Computed values

We ran r²SCAN on tetragonal calcium vanadium platinum phosphide (Ca$_2$VPt$_7$P$_3$) in I$\bar{4}$m2 and found that its volume of the conventional unit cell is 435.5 Å³ and its number of formula units Z is 2. We ran r²SCAN on tetragonal silver cadmium zirconium sulfide (Ag$_2$CdZrS$_4$) in I$\bar{4}$2m and found that its cell volume is 394.0 Å³ and its number of formula units Z is 2. When monoclinic AcThB$_2$C$_2$ in C2/m is calculated with r²SCAN, the unit cell volume (Z = 4) is 409.0 Å³ and the volume per atom is 17.04 Å³. We ran r²SCAN on tetragonal barium strontium gold oxide (BaSr$_4$Au$_2$O$_8$) in I4/mmm and found that its unit cell volume (30 atoms) is 468.3 Å³.